{"formula": "VRh₂Pt", "sg": "Ama2, No. 40", "xc": "GGA-PBEsol", "volume of the conventional unit cell (16 atoms) [Å³]": 217.3}